Simulation summary

r2SCAN run on Ca₂Pd₄CuSb₃ (P4̄m2) finished: elastic stiffness C11 = 120 GPa, elastic stiffness C12 = 55.4 GPa, elastic stiffness C13 = 90.4 GPa, elastic stiffness C33 = 132 GPa, elastic stiffness C44 = 14.8 GPa, elastic stiffness C66 = 11.6 GPa
r2SCAN run on Ti₂Rh₄Zn₃ (P3̄m1) finished: elastic stiffness C11 = 304 GPa, elastic stiffness C12 = 161 GPa, elastic stiffness C13 = 117 GPa, elastic stiffness C33 = 311 GPa, elastic stiffness C44 = 52.7 GPa, elastic stiffness C14 = 36.3 GPa
r2SCAN run on Ba₂Sr₅Ca₄ (C2/m) finished: elastic stiffness C44 = 10.1 GPa, elastic stiffness C55 = 7.6 GPa, elastic stiffness C66 = 2.3 GPa, elastic stiffness C15 = 2.1 GPa, elastic stiffness C25 = 4.8 GPa, elastic stiffness C35 = -5.6 GPa
r2SCAN+rVV10 run on La₄PtN₂Te₂ (C2/m) finished: elastic stiffness C46 = 0.6 GPa